DFT results

Calculations on BaCd2S3 (space group Cmc21) with r2SCAN+rVV10 yield an energy spacing of the two uppermost valence bands of 0.23 eV.
With r2SCAN+rVV10 with HSE06 band edges, we obtain for the cubic AlSb(110)/tetragonal AgGaTe2(110) heterojunction, lattice match 3 (remark: this method missed its lab check) a VBO (film − the substrate) of 0.13 eV and a CBO (film − the substrate) of 0.63 eV.
Calculations on LaCr3(BO3)4 (space group R32) with r2SCAN+U yield a square root of the c-axis mean-square displacement (MSD) of La at 298 K of 0.081 Å, a √⟨u_⊥c²⟩ of La at 298 K of 0.077 Å, a square root of the c-axis mean-square displacement (MSD) of Cr at 298 K of 0.063 Å, a √⟨u_⊥c²⟩ of Cr at 298 K of 0.056 Å, a square root of the c-axis mean-square displacement (MSD) of B at 298 K of 0.076 Å and a √⟨u_⊥c²⟩ of B at 298 K of 0.064 Å.
Calculations on Ba2GdO4 (space group I4/mmm) with r²SCAN yield a modulus of rigidity of 42.6 GPa, a modulus of elasticity in tension of 110 GPa, a Poisson's ratio ν of 0.29, a density ρ of 6.35 g/cm³, a bulk modulus of elasticity of 88.0 GPa and a universal anisotropy factor AU of 0.15.
With r²SCAN, we obtain for Rb2HgO2 (space group I4/mmm) a number of 4p electrons per rubidium atom in filled states of 6.0, a rubidium 4p band centre (filled states only, valence band top at zero) of -9.94 eV, a number of 5d electrons per mercury atom in filled states of 9.6, a mercury 5d band centre (filled states only, valence band top at zero) of -6.41 eV, a number of 2p electrons per oxygen atom in filled states of 5.2 and an oxygen 2p band centre (filled states only, valence band top at zero) of -1.20 eV.
With revTPSS, we obtain for VCrMn2Fe2Ge2 (space group R3m) (remark: the magnetic order is undecided) a largest atomic magnetic moment of 1.20 μ_B, a magnetic polarization J of 0.14 T, a Fermi-level spin polarization magnitude of 88 % and an energy by which FM order is favored over the best competing order of -1 meV per magnetic atom.
With r2SCAN+rVV10 shifted to the HSE06 gap, we obtain for C13H11NS2 (space group P-1) a refractive index at 589 nm nearly normal to the bc plane of 1.66, a principal refractive index at 589 nm (42° from b) of 2.12 and a refractive index at 589 nm at 25° to the c axis of 2.33.
Calculations on the (10-10) surface of YMgZn (space group P-62m) (ending in Y over Zn) with r²SCAN yield a vacuum work function of 3.12 eV.
Calculations on Pd (biaxially strained by -1.5% in the (111) plane) with LAK yield a density of states N(E) averaged over approximately EF ± 0.2 eV of 2.250 states/eV per atom, a ⟨vF⟩ of 2.675 10⁵ m/s, a strain energy of 4.248 meV atom⁻¹ and an average in-plane stress (tensile positive) of -3.015 GPa.
With r²SCAN, we obtain for Rb2SrCeO4 (space group P2/m) an average volume of rubidium atoms by Bader partitioning of 24.8 Å3, an average volume of strontium atoms by Bader partitioning of 17.1 Å3, an average volume of cerium atoms by Bader partitioning of 16.6 Å3 and an average volume of oxygen atoms by Bader partitioning of 16.7 Å3.
With HSE06, we obtain for BaPdRhO6 (space group P312) a calculated band-gap energy of 1.01 eV.
Calculations on Sr6Y2Al4O15 (space group C2) with r²SCAN yield a stiffness matrix element C11 of 171 GPa, a stiffness matrix element C12 of 49.9 GPa, a stiffness matrix element C13 of 80.7 GPa, a stiffness matrix element C22 of 169 GPa, a stiffness matrix element C23 of 63.2 GPa and a stiffness matrix element C33 of 211 GPa.
With r²SCAN, we obtain for Y3Ru2Zn3 (space group Cmcm) a number of 4d electrons per yttrium atom in filled states of 2.2, a DOS-weighted average of E − EF over occupied Y 4d states of -1.98 eV, a number of 4d electrons per ruthenium atom in filled states of 7.8, a DOS-weighted average of E − EF over occupied Ru 4d states of -1.72 eV, a number of 3d electrons per zinc atom in filled states of 9.9 and a DOS-weighted average of E − EF over occupied Zn 3d states of -7.22 eV.
With HSE06, we obtain for Zn3Mn3O8 (space group C2/m) a maximum absolute local magnetic moment on Mn (atomic-sphere integration) of 3.35 μ_B and a maximum absolute local magnetic moment on O (atomic-sphere integration) of 0.12 μ_B.
Calculations on LiCr4N5 (31-2) (space group C2/m) with RPBE yield an Ead of H using RPBE of -0.44 eV, an Ead of Cl using RPBE of -0.54 eV and a difference in energy of adsorption (H minus Cl) at the GGA-RPBE level of 0.10 eV.
Calculations on Mo3W5 (space group Pmm2) (using the Nb3W5 cell parameters) with HSE06 yield a density of states N(E) averaged over approximately EF ± 0.2 eV of 0.300 states/eV per atom.